Calculated properties

[r2SCAN+rVV10] C14H10CoN8O2 (C2/m): electron mass (at 21° from [101]) = 10 m_e, electron mass (along b) = 36 m_e
[r2SCAN+rVV10] K5USe5 (C2/m): electron mass (along b) = 1.4 m_e
[r2SCAN+rVV10] cesium cadmium bromide Cs2CdBr4 (P2_1/c): electron mass (along b) = 0.43 m_e, electron mass (at 2° from the normal to the bc plane) = 0.46 m_e, electron mass (at 2° from c) = 0.47 m_e
[r2SCAN+U+rVV10] MnZrF6 (C2/m): electron mass (at 8° from [101]) = 2.8 m_e, electron mass (along b) = 5.1 m_e, electron mass (at 8° from [10−1]) = 8.1 m_e
[DFT-r2SCAN] lanthanum copper fluoride LaCuF6 (R-3m): electron mass (in the ab plane) = 20 m_e, electron mass (along c) = 45 m_e
[DFT-r2SCAN] indium chromium sulfide In3CrS6 (R3): electron mass (in the ab plane) = 1.5 m_e, electron mass (along c) = 1.0 m_e
[DFT-r2SCAN] Cu3O6P (Cmc2_1): electron mass (along c) = 1.2 m_e, electron mass (along a) = 25 m_e
[DFT-r2SCAN] calcium lead mercury oxide CaPbHgO4 (P2/m): electron mass (at 7° from [10−1]) = 0.23 m_e, electron mass (along b) = 0.25 m_e, electron mass (at 23° from the normal to the bc plane) = 0.26 m_e
[r2SCAN+U+rVV10] Cr3TeI6Br (P3m1): electron mass (in the ab plane) = 0.67 m_e, electron mass (along c) = 2.2 m_e
[r2SCAN+rVV10] In2SnI2Br2 (C2/m): electron mass (along b) = 0.28 m_e, electron mass (at 19° from a) = 0.76 m_e, electron mass (at 19° from the normal to the ab plane) = 1.8 m_e
[r2SCAN+rVV10] KHg2InS4 (I222): electron mass (along a) = 0.21 m_e, electron mass (along b) = 0.33 m_e, electron mass (along c) = 0.50 m_e
[r2SCAN+rVV10] C9H8AgN5O3S2 (P2_1): electron mass (at 2° from the normal to the bc plane) = 8.7 m_e, electron mass (at 2° from c) = 27 m_e, electron mass (along b) = 37 m_e
[DFT-r2SCAN] Sr6ZnNb2O12 (C2/m): electron mass (along b) = 0.59 m_e, electron mass (along a) = 0.97 m_e
[r2SCAN+rVV10] Bi2Ge2Se5 (P-3m1): electron mass (in the ab plane) = 0.15 m_e, electron mass (along c) = 0.95 m_e
[r2SCAN+rVV10] rubidium iron selenide Rb2FeSe2 (Ibam): electron mass (along c) = 2.4 m_e, electron mass (along a) = 44 m_e
[DFT-r2SCAN] zirconium titanium palladium antimonide Zr2TiPd4Sb4 (I-42m): electron mass (in the ab plane) = 0.90 m_e, electron mass (along c) = 0.79 m_e